Nb0.75V0.25As2 (space group C2/m), random-alloy phase
functional: r2SCAN
heat of mixing: 14.1 meV/atom
interaction parameter Ω: 0.226 eV per shared site
density ρ: 7.26 g/cm^3
unit-cell volume increase over the Vegard value: 0.3 %

GdTa0.5Nb0.5O4 (space group C2/c), random-alloy phase
functional: r2SCAN
heat of mixing: 0.4 meV/atom
interaction parameter Ω: 0.009 eV per shared site
spin magnetisation per atom: 0.00 μB per atom
density ρ: 7.83 g/cm^3
unit-cell volume increase over the Vegard value: -0.1 %